{"formula": "GeO6TeZn", "sg": "P312", "xc": "r²SCAN", "remark": "signs depend on the cell's orientation", "Pockels coefficient (r22) [pm/V]": 0.56, "Pockels coefficient (r41) [pm/V]": 0.21}
{"formula": "N2Sr2Zn", "sg": "I4/mmm", "case": "positive charge carriers (holes)", "xc": "r2SCAN+SOC", "remark": "The undoped crystal's own electrons and holes change the coefficient by 10 μV/K or more up to 10¹⁸ per cm³ at 900 K, and the second set's often at heavier doping and lower temperature too. Those values hang on the gap, and on giving electrons and holes the same relaxation time. r2SCAN usually makes a gap too narrow. HSE06 gives these bands a gap of 1.64 eV", "Seebeck coefficient at 600 K (doping 1e+18 per cm³) [μV/K]": 702, "Seebeck coefficient at 600 K (doping 1e+19 per cm³) [μV/K]": 504, "Seebeck coefficient at 600 K (doping 1e+20 per cm³) [μV/K]": 308, "Seebeck coefficient at 600 K (doping 1e+21 per cm³) [μV/K]": 124}
{"formula": "zinc-blende InP", "sg": "F-43m", "case": "Ta on In's site", "xc": "r2SCAN+rVV10 with HSE06 band edges", "zero phonon line (electron capture at charge +2) [eV]": 0.85, "relaxation energy (electron capture at charge +2) [eV]": 0.13, "mean phonon energy (electron capture at charge +2) [meV]": 27, "lower bound on the Huang Rhys factor (electron capture at charge +2)": 5.0, "classical barrier to nonradiative capture (electron capture at charge +2) [eV]": 0.95, "emission peak if radiative (electron capture at charge +2) [eV]": 0.71}
{"formula": "calcium disulphide (CaS2)", "sg": "P-3m1", "xc": "DFT-LDA", "density of states within about 0.2 eV of the Fermi level [states/eV per atom]": 1.151, "mean Fermi velocity [10⁵ m/s]": 2.520}
{"formula": "Si47Te53 glass (at.%)", "xc": "r²SCAN", "remark": "a learned potential made the glass", "static dielectric constant": 11.216}
{"formula": "TlAs2O6", "sg": "P-31m", "xc": "r2SCAN+SOC", "undoped conductivity over relaxation time (900 K) [×10¹⁸ per Ω m s]": 0.00091}
{"formula": "tristrontium tungstate (Sr3WO6)", "sg": "C2/m", "case": "biaxially strained by +1% in the (010) plane", "xc": "GGA-PBEsol", "hole mass (harmonic mean over directions) [m_e]": 2.361, "energy relative to the unstrained cell [meV/atom]": 1.764, "mean in-plane stress, positive in tension [GPa]": 2.078}
{"formula": "B4WY", "sg": "Pbam", "case": "vacancy on the W sublattice, in the growth environment that most promotes this defect", "xc": "r2SCAN with HSE06 band edges", "remark": "further charges may be stable", "formation energy with Fermi level in mid gap [eV]": 3.43}